DFT results

r2SCAN+rVV10 gives a tetragonal HfH2 (101)/tetragonal TeO2 (101) stack a minimum distance across the interface d_min of 1.91 Å and a potential step due to the interface dipole of -0.26 eV. r2SCAN+rVV10 predicts that an orthorhombic NbB (001)/rhombohedral ZnSnO3 (11-20) stack has a minimum distance across the interface d_min of 1.40 Å and a potential step due to the interface dipole of -2.15 eV. r2SCAN+rVV10 predicts that a cubic VN (100)/monoclinic Sc2Si2O7 (010) stack has a minimum distance across the interface d_min of 2.07 Å and a potential step due to the interface dipole of 0.35 eV. r2SCAN+rVV10 predicts that a bcc Nb (110)/rhombohedral GeSb2Te4 (0001) stack has a minimum distance across the interface d_min of 2.74 Å and a potential step due to the interface dipole of 0.156 eV. r2SCAN+rVV10 predicts that Fm-3m Au(100) on Pnma TlF3(010) has a minimum distance across the interface d_min of 2.34 Å and a potential step due to the interface dipole of -2.14 eV. r2SCAN+rVV10 gives a trigonal Sb2Te (0001)/monoclinic Bi2O3 (010) stack a minimum distance across the interface d_min of 2.10 Å and a potential step due to the interface dipole of 1.06 eV. r2SCAN+rVV10 predicts that P63mc CdBr2(0001) on Fd-3m Si(111) has a minimum distance across the interface d_min of 3.62 Å. r2SCAN+rVV10 gives Fm-3m Au(110) on Pbcn Rh2S3(100), fit 2 a minimum distance across the interface d_min of 2.36 Å and a potential step due to the interface dipole of -0.101 eV. r2SCAN+rVV10 predicts that a hexagonal Zr (0001)/hexagonal Li3As (10-10) stack, lattice match 3 has a minimum distance across the interface d_min of 2.86 Å and a potential step due to the interface dipole of 2.46 eV. r2SCAN+rVV10 gives an orthorhombic perovskite NaMgF3 (001)/trigonal SiO2 (10-10) stack a minimum distance across the interface d_min of 1.63 Å. r2SCAN+rVV10 gives P63/mmc C(0001) on I41md NbP(001) a minimum distance across the interface d_min of 2.34 Å. r2SCAN+rVV10 predicts that a cubic OsSi (110)/trigonal SiO2 (10-11) stack, lattice match 2 has a minimum distance across the interface d_min of 1.67 Å. r2SCAN+rVV10 gives a cubic Ca (111)/hexagonal InGaO3 (0001) stack a minimum distance across the interface d_min of 2.17 Å and a potential step due to the interface dipole of -1.16 eV. r2SCAN+rVV10 predicts that a cubic BaMoO3 (110)/monoclinic HfO2 (10-1) stack, lattice match 2 has a minimum distance across the interface d_min of 1.94 Å and a potential step due to the interface dipole of 0.459 eV. r2SCAN+rVV10 predicts that R-3m RbPrSe2(10-14) on R-3m B6As(10-11) has a minimum distance across the interface d_min of 2.05 Å and a potential step due to the interface dipole of -2.14 eV. r2SCAN+rVV10 gives a tetragonal Ba2ZrO4 (001)/post-perovskite CaPtO3 (010) stack a minimum distance across the interface d_min of 2.24 Å. r2SCAN+rVV10 predicts that Pnma Cr3C(011) on Pnma LaBO3(100) has a minimum distance across the interface d_min of 2.03 Å and a potential step due to the interface dipole of 1.54 eV. r2SCAN+rVV10 predicts that a tetragonal Pb2ZrTiO6 (100) [perovskite (110)]/tetragonal Si3Ge (110) [diamond structure (100)] stack, lattice match 2 has a minimum distance across the interface d_min of 1.67 Å. r2SCAN+rVV10 predicts that a cubic LaSn3 (111)/trigonal Te (10-10) stack has a minimum distance across the interface d_min of 2.90 Å and a potential step due to the interface dipole of -0.83 eV. r2SCAN+rVV10 gives a hexagonal Mg (0001)/monoclinic Ba3P14 (011) stack a minimum distance across the interface d_min of 2.55 Å and a potential step due to the interface dipole of 0.328 eV. r2SCAN+rVV10 predicts that a hexagonal Zr5Al3C (0001)/hexagonal Hf (0001) stack has a minimum distance across the interface d_min of 2.22 Å. r2SCAN+rVV10 predicts that Pnma TiSi(001) on Cmm2 V2MoO8(010) has a minimum distance across the interface d_min of 1.73 Å and a potential step due to the interface dipole of -2.11 eV. r2SCAN+rVV10 predicts that a trigonal SiO2 (10-10)/tetragonal ZnF2 (101) stack has a minimum distance across the interface d_min of 1.63 Å. r2SCAN+rVV10 gives a cubic YPt3 (111)/orthorhombic SrZnO2 (001) stack a minimum distance across the interface d_min of 2.19 Å and a potential step due to the interface dipole of 0.990 eV.